Computed values

Q: What does DFT-HSE06 give for Pt3NiCo5 (space group P31m) (remark: doubtful: the reference from which the result counts may be unsound)?
A: The energy of mixing from Ni2Pt and Co2Pt in the P-3m1 structure is -71.31 meV/atom.

Q: What does DFT-r2SCAN give for PtAgO2 (space group P2/m)?
A: The net magnetic moment is 0.00 μB/atom.

Task: estimate the r2SCAN+rVV10 result for K12OS5 (space group P-62m).
Answer: density 2.16 g/cm³, energy above competing phases 30 meV/atom and cohesive energy 2.86 eV/atom

Task: estimate the HSE06 with spin–orbit coupling result for n-type carriers in tetragonal HgAg2I4.
Answer: highest power factor over relaxation time (with a coefficient of at least 100 microvolt per K, 300 K) 2.0 ×10¹⁰ W/(m K² s), highest power factor over relaxation time (with a coefficient of at least 100 microvolt per K, 600 K) 5.5 ×10¹⁰ W/(m K² s) and highest power factor over relaxation time (with a coefficient of at least 100 microvolt per K, 900 K) 14 ×10¹⁰ W/(m K² s)

Task: estimate the rVV10 result for SnBaO3 (space group C2/m) (in the PbSnO3 lattice).
Answer: lowest optical phonon at the zone centre (negative if imaginary) 56.48 cm⁻¹

Q: What does r2SCAN+rVV10 give for a freestanding sheet of MnBr2 (space group P63mc) (layer count 2)?
A: The cleavage energy is 0.21 J/m2.

Task: estimate the r2SCAN+U result for Sr2CoScO5 (space group P21).
Answer: electron mass (along b) 37 m_e

Q: What does DFT-r2SCAN give for Ta3S2 (space group Aem2)?
A: The width of the hyperbolic range of photon energy is 0.00 eV, the chroma C* is 3, the lightness L* is 75.7, the redness a* is 1, the yellowness b* is 3 and the share of sunlight that a flat surface absorbs is 51 %.

Q: What does r2SCAN+rVV10 give for the Cu(001)/Zr-terminated SrZrO3(010) interface?
A: The spacing is 1.90 Å.

Q: What does DFT-r2SCAN give for CsKTeBr4I2 (space group I-4m2)?
A: The volume is 39.6 Å³/atom.

Task: estimate the r2SCAN+rVV10 with HSE06 band edges result for Cmcm VB(001) on P63/mmc WSe2(0001) (remark: this method failed a lab check: a barrier's change between two metals on one substrate).
Answer: electron barrier 0.39 eV and hole barrier 1.02 eV

Q: What does r2SCAN+rVV10 give for SnSc6Sb5 (space group C2/m)?
A: The formation energy is -1.02 eV/atom.